Computed values

Compound & Symmetry & Functional & Remark & Result \\
\hline
CaNi$_{4}$Zn & P$\bar{6}$m2, no. 187 & r2SCAN & - & field gradient Vzz (Ca) 1.69 ×10²¹ V/m²; field gradient's asymmetry (Ca) 0.00; quadrupole coupling size (Ca) 1.66 MHz; highest NQR line (Ca) 0.356 MHz; field gradient Vzz (Zn) -8.21 ×10²¹ V/m²; field gradient's asymmetry (Zn) 0.00 \\
amorphous Ge23As9Se68 & - & r²SCAN+rVV10 & a learned potential made the glass & density 4.17 g/cm³ \\